We ran SevenNet-l3i5+D3(BJ) (machine-learned potential) on MgO [#136] and found that its cell volume V (Z = 4) is 99.53 Å³ and its volume per atom is 12.44 Å³. When Li3OCl [#221] is calculated with r²SCAN, the unit cell volume (5 atoms) is 57.05 Å³. When CoGaCr4S8 [#216] is calculated with r²SCAN, the unit cell volume is 983.9 Å³ and the number of atoms in the cell is 56. When NaScSe2 [P-3m1] is calculated with r²SCAN, the unit cell volume (Z = 1) is 92.77 Å³ and the volume per atom is 23.19 Å³. When zircon (ZrSiO4) is calculated with GGA-PBE, the unit cell volume (Z = 4) is 268.9 Å³. We ran r²SCAN on Ba2ZrTiO6 [#123] and found that its conventional cell volume is 138.7 Å³, its number of formula units Z is 1 and its volume per atom is 13.87 Å³. When Y3Bi5O12 [#19] is calculated with r2SCAN+U, the unit cell volume is 1302 Å³ and the number of formula units Z is 4. We ran PET-OMat-S (machine-learned potential) on InGaB4N6 [#8] and found that its unit cell volume is 240.5 Å³ and its number of formula units Z is 2. We ran r²SCAN on Mn6Fe7 [#139] and found that its conventional cell volume (Z = 2) is 329.2 Å³ and its volume per atom is 12.66 Å³. When AgAlO2 [#33] is calculated with r²SCAN, the volume of the conventional unit cell (Z = 4) is 203.7 Å³ and the volume per atom is 12.73 Å³. We ran PET-MAD-S 1.6 (machine-learned potential) on AgPt2Zn2Ga2 [#166] and found that its unit-cell volume (hexagonal axes, 21 atoms) is 334.5 Å³ and its volume per atom is 15.93 Å³. When CdPtInPb [#216] is calculated with GGA-PBEsol, the conventional cell volume is 341.6 Å³, the number of formula units Z is 4 and the volume per atom is 21.35 Å³. We ran r²SCAN on La2Zn5Al [#63] and found that its cell volume V is 671.4 Å³, its number of formula units Z is 4 and its volume per atom is 20.98 Å³. When MoGaO4 [I41md] is calculated with r²SCAN, the unit cell volume (Z = 4) is 255.9 Å³. When Ga8PAs4Sb3 [#160] is calculated with PET-MAD-S 1.6 (machine-learned potential), the unit-cell volume (hexagonal axes) is 1187 Å³, the number of formula units Z is 3 and the volume per atom is 24.72 Å³. When Ti2Ru [#164] is calculated with GGA-PBEsol, the volume of the unit cell is 88.42 Å³ and the number of atoms in the cell is 6.